Computed values

compound & space group & theory & result \\
\hline
Sr2PbSiCl2 & C2/c & HSE06 & cell volume 761.9 Å³; number of formula units Z 4 \\
Na4WSe4S & P212121 & r2SCAN & cell volume (40 atoms) 1093 Å³ \\
K3PCl6 & Fm-3m & MACE-MPA-0 (machine-learned potential) & cell volume 1247 Å³; number of atoms in the cell 40 \\
Fe2Pt4Ni3 & C2/m & PBEsol & cell volume (Z = 2) 231.2 Å³ \\
Ag8Ir8O27 & Pm & r2SCAN & cell volume 512.1 Å³; number of formula units Z 1; volume per atom 11.91 Å³ \\
Hg3O2F2 & I213 & r2SCAN+rVV10 & cell volume (Z = 4) 430.4 Å³; volume per atom 15.37 Å³ \\
ScRuCoP2 & I-4m2 & PBEsol & cell volume 134.1 Å³; number of atoms in the cell 10 \\
VCoAs & Pnma & r2SCAN & cell volume 154.4 Å³; number of formula units Z 4 \\
CaNb2In4 & I4/mmm & r2SCAN+rVV10 & cell volume (14 atoms) 308.2 Å³; volume per atom 22.01 Å³ \\
Hg2SiGeP4 & I-4 & LDA & cell volume 335.0 Å³; number of atoms in the cell 16 \\
CaIrO3-type magnesium metagermanate & - & PBEsol & cell volume 183.3 Å³; number of atoms in the cell 20 \\
SbNS2Cl6 & Immm & HSE06+D3 & cell volume 547.5 Å³; number of atoms in the cell 20; volume per atom 27.37 Å³ \\